crystal	symmetry	theory	remark	lowest optical-branch frequency at the BZ center (negative for an imaginary mode) [cm-1]
orthorhombic CdCoCu4O6	Pmm2	DFT-PBEsol	not the ground state	64.97
tetragonal Ca2Y6Ga3Si	I4mm	SevenNet-l3i5 (machine-learned potential)	doubtful: it relaxed to a cell whose proportions differ from the given one's by over 8%	50.99